Calculated properties

| Formula | Space group | Method | Result |
|---|---|---|---|
| LuGaGeO5 | Pbam | r²SCAN | unit cell volume 344.3 Å³; number of atoms in the cell 32; volume per atom 10.76 Å³ |
| Pt2SiO4 | Fd-3m | GGA-PBEsol | unit cell volume 632.5 Å³; number of formula units Z 8 |
| HgZnSeTe | Pmm2 | PBE+D3(BJ) | volume of the conventional unit cell 101.6 Å³; number of formula units Z 1 |
| NiZnGe6N6 | Fm-3m | HSE | volume of the unit cell 1759 Å³; number of atoms in the cell 56 |
| AgHg2GaSe4 | I-4 | r2SCAN+rVV10 | cell volume (16 atoms) 426.9 Å³ |
| wurtzite InN | P63mc | AM05 | unit cell volume 62.08 Å³; number of atoms in the cell 4 |
| kesterite Cu2ZnGeS4 | I-4 | GGA-PBEsol | cell volume V 290.7 Å³; number of atoms in the cell 16; volume per atom 18.17 Å³ |
| In3Ga4Sb7 | R3m | r²SCAN | unit-cell volume (hexagonal axes, 42 atoms) 1326 Å³ |
| Zn2PtAg | P4/mmm | PET-MAD-S 1.6 (machine-learned potential) | cell volume (4 atoms) 59.85 Å³ |
| Ti | Im-3m | r²SCAN | unit cell volume 34.50 Å³; number of atoms in the cell 2 |
| Co2Ni3In | Cmmm | r²SCAN | unit cell volume 145.2 Å³; number of formula units Z 2 |
| LiAuGe2 | P-6m2 | HSEsol | unit cell volume 131.1 Å³; number of atoms in the cell 4 |
| Hg5SeTe4 | R3m | HISS | unit cell volume (hexagonal axes) 1002 Å³; number of formula units Z 3 |
| Cu2As | P4/nmm | HSE | unit cell volume 85.46 Å³; number of formula units Z 2 |
| Sn2RuTaO6 | Fm-3m | GGA-PBEsol | cell volume V 498.9 Å³; number of atoms in the cell 40 |
| Sc4Pt7Ga6 | R3m | r²SCAN | unit-cell volume (hexagonal axes) 876.7 Å³; number of formula units Z 3 |